Calculated properties

orthorhombic CsPd2Cl5 in Pnma; r²SCAN+rVV10; 5p-projected electron count per Cs site in the occupied bands 6.0; band center ε_5p − E_VBM of occupied Cs states -6.69 eV; 4d-projected electron count per Pd site in the occupied bands 8.8; band center ε_4d − E_VBM of occupied Pd states -1.84 eV; 3p-projected electron count per Cl site in the occupied bands 5.4; band center ε_3p − E_VBM of occupied Cl states -2.76 eV
monoclinic Li6Ag5Zn in C2/m; r2SCAN meta-GGA; 4d-projected electron count per Ag site in the occupied bands 9.9; silver 4d band centre (filled states only, Fermi level at zero) -4.94 eV; 3d-projected electron count per Zn site in the occupied bands 10; zinc 3d band centre (filled states only, Fermi level at zero) -7.39 eV
C19H14Cl2O2 in P-1; r²SCAN+rVV10; 2p-projected electron count per C site in the occupied bands 2.7; band center ε_2p − E_VBM of occupied C states -4.88 eV; 1s-projected electron count per H site in the occupied bands 0.7; band center ε_1s − E_VBM of occupied H states -6.17 eV; 2p-projected electron count per O site in the occupied bands 4.2; band center ε_2p − E_VBM of occupied O states -4.91 eV
triclinic C18H17N3OS in P-1; r²SCAN+rVV10; 2p-projected electron count per N site in the occupied bands 3.5; band center ε_2p − E_VBM of occupied N states -4.76 eV; 3p-projected electron count per S site in the occupied bands 3.8; band center ε_3p − E_VBM of occupied S states -3.56 eV